Calculated properties

Calculations on CaTlSBr [R3m] with rev-vdW-DF2 yield a unit cell volume (hexagonal axes) of 350.4 Å³ and a number of atoms in the cell of 12.